{"formula": "bixbyite In2O3", "sg": "Ia-3", "case": "C on O's site", "xc": "DFT-HSE06", "remark": "shallow levels aren't counted", "lowest stable q [e]": 2}